Formula & Symmetry & System & Method & Mean distance from Hg to its 4 nearest neighbours [Å] & Mean distance from Cd to its 4 nearest neighbours [Å] \\
\hline
CdHgMg$_{4}$S$_{2}$Te$_{3}$Se & #8 & superlattice, 2/2 stacking & HSE06 & 2.748 & 2.742 \\